1. NbSiO4 [I4_1/amd]: HSE06 calculated band-gap energy 2.25 eV
2. YCoRu [Imma], double counting: fixed, bands: r2scan, kelvin: 600: r2SCAN+DMFT at 600 K with a fixed double counting relative DMFT spectral weight of the magnetic ions at the poorer gap edge (taken as 0 for no gap or a gap set by a wide band) 0.00 %
3. calcium orthotellurate [R-3], (12-32) facet: r2SCAN surface energy γ 1.27 J/m²
4. Sr2Sc2O5 [P4/mmm]: r2SCAN elastic stiffness constant C11 181 GPa, elastic stiffness constant C12 171 GPa, elastic stiffness constant C13 66.0 GPa, elastic stiffness constant C33 169 GPa, elastic stiffness constant C44 47.3 GPa, elastic stiffness constant C66 107 GPa
5. Sr2PdZrO6 [P2_1/c], holes: HSE06 + spin-orbit coupling Seebeck coefficient at 600 K and a carrier concentration of 1e+18 cm⁻³ 835 μV/K, Seebeck coefficient at 600 K and a carrier concentration of 1e+19 cm⁻³ 637 μV/K, Seebeck coefficient at 600 K and a carrier concentration of 1e+20 cm⁻³ 439 μV/K, Seebeck coefficient at 600 K and a carrier concentration of 1e+21 cm⁻³ 244 μV/K
6. AuCuSn2 [P-3m1], (10-10) surface, 11.0 Å film: r2SCAN mean nearest-neighbor separation 2.642 Å, z_max − z_min of the slab's atomic positions 9.660 Å, smallest interatomic separation 2.456 Å
7. TaNiAu [C2/m]: r2SCAN Ta-5d N(E_F) per eV per Ta atom 0.95, Ni-3d N(E_F) per eV per Ni atom 0.47, Au-5d N(E_F) per eV per Au atom 0.072
8. RbZn4(BO3)3 [P2/c], electrons in the conduction band: r2SCAN + spin-orbit coupling Seebeck coefficient at 300 K and a carrier concentration of 1e+18 cm⁻³ -397 μV/K, Seebeck coefficient at 300 K and a carrier concentration of 1e+19 cm⁻³ -207 μV/K, Seebeck coefficient at 300 K and a carrier concentration of 1e+20 cm⁻³ -66 μV/K
9. SrCaAgAu [F-43m]: r2SCAN average partial charge on strontium by Bader partitioning 1.32 e, average partial charge on calcium by Bader partitioning 1.36 e, average partial charge on silver by Bader partitioning -1.12 e, average partial charge on gold by Bader partitioning -1.56 e
10. Hg6S4SeTe [P3m1], ε_[11-20] = -3%, uniaxial: r2SCAN ⟨ε_⊥⟩ 1.081 %
11. La4RhTe2Se [P2/m]: r2SCAN+rVV10 spectral reflectance R(λ) at 450 nm 34 %, spectral reflectance R(λ) at 550 nm 28 %, spectral reflectance R(λ) at 633 nm 29 %, spectral reflectance R(λ) at 650 nm 29 %
12. Ca4TiN4 [P-1], Co at the Ti position: r2SCAN with HSE06 band edges charge-state transition level (1−/2−) referenced to the VBM 2.38 eV, charge-state transition level (1−/2−) under the CBM 0.10 eV
13. Lu3ScC2Cl4 [Pm]: r2SCAN+D3(BJ) (remark: doubtful) m_e* 0.54 m_0
14. Sn2GeSiO8 [C2/m]: PBEsol lowest q = 0 optical phonon frequency ν_opt (minus sign if imaginary) 121.0 cm^-1, relative permittivity ε_r (electronic contribution, averaged over directions) 4.408, static refractive index n(0) averaged over directions 2.099
15. ZrPdAuIn [F-43m]: r2SCAN elastic stiffness constant C11 155 GPa, elastic stiffness constant C12 141 GPa, elastic stiffness constant C44 64.3 GPa
16. LaCuAl2Si [I4mm]: r2SCAN (remark: metallic, and in good metals electrons carry most of the heat) ratio of bulk to shear moduli (K/G) 1.52, longitudinal sound velocity 5.91 km s⁻¹, transverse speed of sound 3.50 km s⁻¹, mean sound speed 3.87 km s⁻¹, Debye temperature (Θ_D) 435 K, minimum lattice thermal conductivity 1.0 W/mK